{"compound": "LaYGaSi", "space_group": "Amm2", "method": "MACE-MPA-0 (machine-learned potential)", "E_f [eV per atom]": -0.72}
{"compound": "Na₂Sc₂ZrSe₆", "space_group": "C2/m, No. 12", "method": "r²SCAN+rVV10", "E_f [eV per atom]": -1.76}